Computed values

When C₈H₇ClO₂Ru [P2₁/c] is calculated with r²SCAN+rVV10, the conventional cell volume (Z = 4) is 875.5 Å³ and the volume per atom is 11.52 Å³.
We ran SevenNet-0 (machine-learned potential) on Sn₂SiGeO₈ [Pmmm] and found that its unit cell volume is 129.8 Å³ and its number of formula units Z is 1.
We ran r²SCAN+rVV10 on CaSc₂Pd₃ [P4/mmm] and found that its volume of the conventional unit cell (Z = 1) is 113.4 Å³.
When Y2Au4Zn3In [P-4m2] is calculated with DFT-r2SCAN, the unit cell volume (10 atoms) is 200.5 Å³.
We ran DFT-PBEsol on CdAlS₂F [P4/mmm] and found that its cell volume V is 80.38 Å³, its number of atoms in the cell is 5 and its volume per atom is 16.08 Å³.
We ran r²SCAN+rVV10 on GdHg₇Zn₈PSe₈S₇ [Cm] and found that its conventional cell volume (64 atoms) is 1507 Å³ and its volume per atom is 23.55 Å³.
We ran DFT-PBE on LaNi₄Ga [P-6m2] and found that its unit-cell volume is 91.75 Å³ and its number of atoms in the cell is 6.
We ran DFT-r2SCAN on ThRh₂ [P6₃/mmc] and found that its conventional cell volume is 113.6 Å³ and its number of atoms in the cell is 6.
We ran DFT (LDA) on Ba₂BiSbO₅ [P2₁] and found that its unit cell volume (18 atoms) is 308.3 Å³ and its volume per atom is 17.13 Å³.
We ran SevenNet-l3i5+D3(BJ) (machine-learned potential) on Ca₄Ga₆O₁₂S [I-43m] and found that its unit cell volume (Z = 2) is 793.1 Å³.
We ran DFT-PBEsol on Li₂Ga₂SSe₃ [C2] and found that its cell volume V is 354.0 Å³ and its number of formula units Z is 2.
We ran r²SCAN+rVV10 on RbNbB6O12 [R-3c] and found that its volume of the unit cell (hexagonal axes, 120 atoms) is 1363 Å³ and its volume per atom is 11.36 Å³.
We ran PBE+D3(BJ) on WHfS₂Te₂ [P-6m2] and found that its volume of the unit cell (6 atoms) is 127.6 Å³ and its volume per atom is 21.26 Å³.
When Mg2ScWS5O [P1] is calculated with DFT-HSE06, the conventional cell volume is 184.2 Å³ and the number of atoms in the cell is 10.
When BaAg₂ [P6/mmm] is calculated with DFT-HSE06, the unit cell volume is 92.62 Å³ and the number of formula units Z is 1.
When Hf4VMo3Ga4 [I-42m] is calculated with DFT-r2SCAN, the cell volume (24 atoms) is 411.9 Å³.
When ScAlTiO₅ [P-1] is calculated with DFT-r2SCAN, the cell volume V is 361.0 Å³ and the number of atoms in the cell is 32.
We ran r²SCAN+rVV10 on InSnTe [R-3m] and found that its unit cell volume (hexagonal axes) is 640.1 Å³, its number of atoms in the cell is 18 and its volume per atom is 35.56 Å³.
When Tl₂S₂Te [Cmc2₁] is calculated with PET-MAD-S 1.6 (machine-learned potential), the conventional cell volume is 589.0 Å³ and the number of atoms in the cell is 20.
We ran DFT-r2SCAN on TiZnAl [P6₃/mmc] and found that its volume of the unit cell is 91.79 Å³ and its number of formula units Z is 2.
We ran PBE+U on Gd₂Ir₂O₅S₂ [I4/mmm] and found that its unit cell volume is 357.1 Å³ and its number of atoms in the cell is 22.
When Ga₅N₂Sb₃ [Imm2] is calculated with DFT-HSE06, the volume of the conventional unit cell (20 atoms) is 376.1 Å³ and the volume per atom is 18.81 Å³.
We ran DFT-PBEsol on SnSi₃C₂Ge₂ [Cm] and found that its unit cell volume is 254.4 Å³ and its number of formula units Z is 2.
We ran r²SCAN+rVV10 on Ti₅In₂Sb [I4/mcm] and found that its volume of the unit cell is 607.7 Å³ and its number of formula units Z is 4.